First-principles data

At the Meep, on r2SCAN level, Ag₄Pd (space group C2/m) shows an extinction ratio of the wire-grid polarizer at 365 nm of 15.4 dB and a transmittance of the wire-grid polarizer at 365 nm of 60 %.